Calculated properties

LiGeNO (Pmmn) was studied in r2SCAN, where its volume of the unit cell equals 69.26 Å³, its number of formula units Z equals 2 and its volume per atom equals 8.657 Å³. Within r2SCAN, orthorhombic Cd3Cu4O7 (Imm2) is found to have a unit-cell volume (Z = 2) of 326.0 Å³. ZrTi3Nb2Sb2 (I4mm) was studied in r2SCAN+SOC, where its unit cell volume (16 atoms) equals 302.4 Å³ and its volume per atom equals 18.90 Å³. monoclinic Cs2Au3H6 (C2/m) was studied in r2SCAN, where its unit cell volume equals 462.9 Å³, its number of atoms in the cell equals 22 and its volume per atom equals 21.04 Å³. cubic Li6CdCl8 (Fm-3m) was studied in PBE, where its unit cell volume equals 1144 Å³ and its number of formula units Z equals 4. KLaTl2I6 (R3) was studied in revM06 (remark: doubtful: it relaxed to a cell whose proportions differ from the given one's by over 8%), where its cell volume V (hexagonal axes, Z = 3) equals 1459 Å³. Within r2SCAN, SrNi12B6 (R-3m) is found to have a cell volume V (hexagonal axes) of 578.0 Å³ and a number of formula units Z of 3. Within r2SCAN, orthorhombic Sr4SiSe2 (Pnma) is found to have a unit-cell volume of 920.6 Å³ and a number of atoms in the cell of 28. Within HSE06, tetragonal Zr2TaCu3 (P4/mmm) is found to have a unit cell volume (Z = 1) of 99.35 Å³ and a volume per atom of 16.56 Å³. tetragonal RbAgF3 (I4/mcm) was studied in r2SCAN, where its cell volume V (20 atoms) equals 330.8 Å³. C15 ScAl2 was studied in PBEsol, where its unit cell volume equals 426.4 Å³ and its number of formula units Z equals 8. MgRh2Bi (Fm-3m) was studied in r2SCAN, where its volume of the conventional unit cell (Z = 4) equals 270.6 Å³. Within PET-MAD-S 1.6 (machine-learned potential), Ca2MoSeO8 (I-4) is found to have a conventional cell volume (Z = 2) of 304.2 Å³ and a volume per atom of 12.68 Å³. Within PET-OMat-S (machine-learned potential), ZrTaC2 (P3m1) is found to have a conventional cell volume of 144.7 Å³ and a number of atoms in the cell of 12. Within PET-OMAD-S (machine-learned potential), tetragonal ZnInGaTe4 (I-4) is found to have a unit cell volume (Z = 2) of 434.3 Å³. rhombohedral CsAuF2 (R-3m) was studied in revPBE, where its conventional cell volume (hexagonal axes, Z = 3) equals 256.1 Å³ and its volume per atom equals 21.35 Å³. Within GFN1-xTB (tight binding), orthorhombic ZrTi3Se8 (C222) is found to have a conventional cell volume of 548.4 Å³, a number of formula units Z of 2 and a volume per atom of 22.85 Å³. Within PBE+D3(BJ), Ga3P2Sb (Imm2) is found to have a cell volume (12 atoms) of 275.6 Å³. Within PBEsol, tetragonal ZrCuGa2 (P4/nmm) is found to have a unit cell volume (8 atoms) of 128.9 Å³. Within rSCAN, hexagonal Hf2S (dihafnium sulfide) (P63/mmc) is found to have a volume of the conventional unit cell (Z = 2) of 116.0 Å³. famatinite-type In0.75Ga0.25As was studied in r2SCAN, where its unit cell volume (16 atoms) equals 431.3 Å³. tetragonal Ba2SnTiO6 (P4/mmm) was studied in PBEsol, where its volume of the conventional unit cell equals 134.0 Å³ and its number of atoms in the cell equals 10. Within r2SCAN, cubic CoAg (Pm-3m) is found to have a cell volume V of 28.97 Å³ and a number of formula units Z of 1. Within r2SCAN, monoclinic EuSnI4 (P2/m) is found to have a unit-cell volume of 269.7 Å³ and a number of formula units Z of 1. Within PBEsol, orthorhombic Y3GeN3O2 (Fmm2) is found to have a unit-cell volume (Z = 8) of 888.8 Å³ and a volume per atom of 12.34 Å³. GaAl3AsP2Sb (Cm) was studied in optPBE-vdW, where its unit cell volume equals 381.9 Å³, its number of formula units Z equals 2 and its volume per atom equals 23.87 Å³. Within r2SCAN, tetragonal TiH2 (titanium hydride) (P42/mnm) is found to have a unit cell volume of 48.98 Å³ and a number of formula units Z of 2. Within r2SCAN, cubic GeTe (Fm-3m) is found to have a unit cell volume of 213.3 Å³ and a number of formula units Z of 4. Within PBEsol, tetragonal Li2InBS4 (I-4) is found to have a volume of the unit cell (16 atoms) of 295.4 Å³. Within MACE-MPA-0 (machine-learned potential), ZrHfNbN3 (Imm2) is found to have a unit cell volume of 140.0 Å³ and a number of formula units Z of 2. monoclinic V2GaCl6 (C2/m) was studied in r2SCAN+rVV10, where its conventional cell volume equals 404.9 Å³ and its number of atoms in the cell equals 18. Within r2SCAN, LiNbO3-type PbZnO3 (R3c) is found to have a unit cell volume (hexagonal axes, Z = 6) of 366.6 Å³.